First-principles data

Calculations on Ge2SnTe3S (Cm) with hybrid DFT (HSE06) yield a ΔEf of -0.09 eV/atom.
With DFT (r2SCAN), we obtain for Y5AsS4 (Immm) a ΔEf of -2.19 eV/atom.
Calculations on the Hf-Pt-Cu compound HfPt2Cu (P4/mmm) with DFT (r2SCAN) yield a ΔEf of -0.89 eV/atom.
Calculations on NpSe2I2 (C2/m) with r2SCAN+rVV10 yield a ΔEf of -1.06 eV/atom.